* Ba$_{4}$Zn$_{3}$HgAs$_{4}$ (P1): r2SCAN meta-GGA volume 29.2 Å³ per atom
* HgCdAt$_{4}$ (P$\bar{4}$m2): r²SCAN+rVV10 shifted to the HSE06 gap refractive index at 589 nm (across c) 2.75, refractive index at 589 nm (along c) 2.94
* δ-Mg(BH$_{4}$)$_{2}$: r2SCAN meta-GGA (remark: has imaginary modes) electronic permittivity 2.62, refractive index 1.62, birefringence 0.014, reflectance below the gap 0.056, electronic polarisability 7.87 Å³ per formula unit, highest polar longitudinal frequency 2540 cm-1
* Mg$_{3}$Nb$_{6}$O$_{11}$ (P$\bar{3}$m1), (10$\bar{1}$0)-plane biaxial strain: +1.5%: evGW@r²SCAN calculated smallest direct gap 1.836 eV
* GaSiSe (R-3m): r²SCAN+rVV10 percent change of axes for 1 percent of volume (a) 0.17, percent change of axes for 1 percent of volume (c) 0.67
* KCaCd$_{2}$F$_{8}$ (Pmmm): r2SCAN meta-GGA calculated band gap 0.79 eV
* film of ScIr on diamond(111): r²SCAN with HSE06 band edges (remark: this method failed its lab check) electron barrier 3.92 eV, hole barrier 1.38 eV
* Cd4OF6 (P42/nmc), holes: r²SCAN + SOC (remark: The holes are so heavy that they may hop rather than move in bands, which the calculation assumes) Seebeck coefficient at 900 K (doping 1e+18 per cm³) 866 μV/K, Seebeck coefficient at 900 K (doping 1e+19 per cm³) 668 μV/K, Seebeck coefficient at 900 K (doping 1e+20 per cm³) 469 μV/K, Seebeck coefficient at 900 K (doping 1e+21 per cm³) 270 μV/K
* CeZr2MoO8 (Cmmm): r²SCAN+U distance to the next valence band of its spin 0.00 eV
* CePd2Al3 (P6/mmm): r2SCAN meta-GGA states at the Fermi level per eV per atom of its element (Ce 5d) 0.60, states at the Fermi level per eV per atom of its element (Ce 4f) 1.30, states at the Fermi level per eV per atom of its element (Pd 4d) 0.18, states at the Fermi level per eV per atom of its element (Al 3p) 0.34
* MgCoO(PO4) (P-1): r²SCAN+U energy above hull 61 meV/atom, density 3.71 g/cm³
* Rh3CuIn2 (P4/mmm): r2SCAN meta-GGA interband ε2 (3 eV) 11, interband ε2 (5 eV) 6.0
* Na3Ag3Sb2 (R-3m), +1% uniaxial strain along [0001]: HSE06 hybrid DFT calculated band gap 0.79 eV
* Na$_{2}$RhF$_{8}$ (C2/m): r²SCAN shifted to the HSE06 gap refractive index at 589 nm (at 4° from b) 1.69, refractive index at 589 nm (at 21° from a) 1.80, refractive index at 589 nm (at 44° from c) 1.90
* Sr2Ca2Ru4Si3Ge (I4mm): r2SCAN meta-GGA density of states within about 0.4 eV of the Fermi level 0.386 states/eV per atom, highest zone-centre vibration of the computed cell 383.6 cm⁻¹, energy of mixing from SrCaRu2Ge2 and SrCaRu2Si2 in the P4mm structure -3.446 meV/atom
* Aurivillius-phase Bi$_{2}$W$_{2}$O$_{9}$ (Pbcn), calculated at 300 K: r2SCAN meta-GGA lattice thermal conductivity 2.0 W/(m K), isotopically pure lattice thermal conductivity 2.0 W/(m K), lattice thermal conductivity in 100 nm grains 1.9 W/(m K), lattice thermal diffusivity 0.85 mm²/s, isochoric heat capacity 2.35 MJ/(m³ K), heat capacity weighted anharmonic linewidth percent of frequency 3.5